DFT results

[HSE06 hybrid DFT] C16H16F3NO4 (P-1): calculated band gap = 3.6 eV
[r²SCANh] Y7MgNb8O32 (P1): calculated band gap = 1.8 eV